Calculations on CdHg3S6Zn2 [P3m1, #156] with PBEsol yield a unit cell volume (12 atoms) of 277.0 Å³. With EAM (force field), we obtain for CoFe2Pt [Pmmm, #47] a unit cell volume (Z = 1) of 47.75 Å³. Calculations on L12 AgCu3 [Pm-3m] with HSE06 yield a unit cell volume (Z = 1) of 54.00 Å³ and a volume per atom of 13.50 Å³. Calculations on Ti3CN2 [I4/mmm] with PBEsol yield a unit cell volume (Z = 2) of 113.9 Å³.